Formula	Space group	Case	Method	Lattice thermal conductivity [W/(m K)]	Isotopically pure lattice thermal conductivity [W/(m K)]	Phonon thermal conductivity for a grain size of 100 nm [W/(m K)]	Phonon thermal diffusivity D_ph [mm²/s]	Isochoric heat capacity per unit volume [MJ/(m³ K)]	Heat-capacity-weighted anharmonic phonon linewidth as a percentage of frequency
Ba2AgF8	Immm, orthorhombic	at T = 300 K	r2SCAN meta-GGA	1.2	1.2	1.1	0.51	2.41	5.5